| crystal | symmetry | theory | calculated G0W0+SOC direct band gap [eV] | smallest vertical gap minus band gap by single-shot GW including spin-orbit effects [eV] |
|---|---|---|---|---|
| Mg2CdO3 | P-3m1 | G₀W₀@r2SCAN (with r2SCAN's spin-orbit coupling added) | 4.47 | 0.13 |
| Sc3Al5O12 | Ia-3d | G₀W₀@r2SCAN | 7.05 | 0.04 |